When calcium cyanamide (CaCN2) (I4/mcm) is calculated with a learned potential, harmonic, at constant volume, on a structure that the potential relaxed and DFT didn't, the constant-volume heat capacity C_V at 298 K (MLIP, harmonic approximation) is 67.2 J/(mol K). Measurements on CaCN2 (R-3m) find a heat capacity of 83.24 J/(mol K) (298.15 K).
When MgH(BH4) (P2_12_12_1) is calculated with a learned potential, harmonic, at constant volume, on a structure that the potential relaxed and DFT didn't, the constant-volume heat capacity C_V at 298 K (MLIP, harmonic approximation) is 72.1 J/(mol K).
We ran a learned potential, harmonic, at constant volume, on a structure that the potential relaxed and DFT didn't on CsBaAu4 (P6/mmm) (element: Au) and found that its constant-volume heat capacity C_V at 298 K (MLIP, harmonic approximation) is 148.2 J/(mol K).
When Y2ZrO5 (P21/c) is calculated with a learned potential, harmonic, at constant volume, on a structure that the potential relaxed and DFT didn't, the constant-volume heat capacity C_V at 298 K (MLIP, harmonic approximation) is 156.8 J/(mol K).
When Rb2Ge2O3 (I2_13) is calculated with a learned potential, harmonic, at constant volume, on a structure that the potential relaxed and DFT didn't, the constant-volume heat capacity C_V at 298 K (MLIP, harmonic approximation) is 151.2 J/(mol K).
When Na2CdGeO4 (I-42m) is calculated with a learned potential, harmonic, at constant volume, on a structure that the potential relaxed and DFT didn't, the constant-volume heat capacity C_V at 298 K (MLIP, harmonic approximation) is 156.8 J/(mol K).
We ran PET-OMat, harmonic, at constant volume, on a structure that the potential relaxed and DFT didn't on Cu2MnO4 (Imma) and found that its constant-volume heat capacity C_V at 298 K (MLIP, harmonic approximation) is 141.4 J/(mol K).
When CaLaPdH5 (I4mm) (element: H) is calculated with a learned potential, harmonic, at constant volume, on a structure that the potential relaxed and DFT didn't, the constant-volume heat capacity C_V at 298 K (MLIP, harmonic approximation) is 109.6 J/(mol K).
We ran a learned potential, harmonic, at constant volume, on a structure that the potential relaxed and DFT didn't on YNi2Zn3 (P6/mmm) (element: Y) and found that its constant-volume heat capacity C_V at 298 K (MLIP, harmonic approximation) is 142.2 J/(mol K).
We ran PET-MAD, harmonic, at constant volume, on a structure that the potential relaxed and DFT didn't on AcCdInO4 (Pnma) and found that its constant-volume heat capacity C_V at 298 K (MLIP, harmonic approximation) is 150.5 J/(mol K).
When SrPtBe (P213) is calculated with a learned potential, harmonic, at constant volume, on a structure that the potential relaxed and DFT didn't, the constant-volume heat capacity C_V at 298 K (MLIP, harmonic approximation) is 67.2 J/(mol K).
When GdScIr2H4 (Amm2) (element: H) is calculated with a learned potential, harmonic, at constant volume, on a structure that the potential relaxed and DFT didn't, the constant-volume heat capacity C_V at 298 K (MLIP, harmonic approximation) is 112.0 J/(mol K).